DFT results

C49 TiSi2 (Cmcm), dilute Sr solute / r²SCAN (remark: it replaces Ti) / dissolution energy at saturation 4.02 eV / relaxation volume ΔV_rel 20.4 Å³ per solute atom
ScRh2Sb (P4/mmm) / r²SCAN / ΔH_f -0.80 eV/atom
LaCrOS2 (Pnma) / r²SCAN / compressive thermal stress along a per unit temperature rise in a fixed cell at 300 K 2.9 MPa/K / b-axis thermal pressure coefficient at 300 K 2.8 MPa/K / c-axis thermal pressure coefficient at 300 K 2.7 MPa/K
VCo2Pt8 (C2/m) / r²SCAN + SOC / μ_orb of V (spins ∥ b) 0.045 μ_B
Hf2TiNi4Sb4 (I-42m), hole-type charge carriers / r²SCAN + SOC (remark: The undoped crystal's own electrons and holes change the coefficient by 10 μV/K or more up to 10¹⁸ per cm³ at 600 K and up to 10¹⁹ at 900 K, and the second set's often at heavier doping and lower temperature too. Those values hang on the gap, and on giving electrons and holes the same relaxation time. HSE06 gives these bands a gap of 0.73 eV) / (PF/τ)_max (300 K, abs(S) ≥ 100 μV/K) 10 ×10¹⁰ W/(m K² s)
LiPrO2 (P21/c), C on O's site, site 4e at 0.41 0.24 0.98 / HSE06 (remark: further charges may be stable; 4f levels left out) / acceptor level (-1/0) above E_v 2.70 eV / acceptor level (-1/0) below E_c 2.26 eV / double acceptor level (-2/-1) above E_v 3.34 eV / double acceptor level (-2/-1) below E_c 1.61 eV
CrGaB2O6 (R-3) / WC / mean atomic volume 8.7 Å³/atom
pyrite-type SnO2, T = 600 K / r²SCAN / frequency ω at which the normalized cumulative κ_L reaches 50% 89 1/cm / frequency ω at which the normalized cumulative κ_L reaches 90% 237 1/cm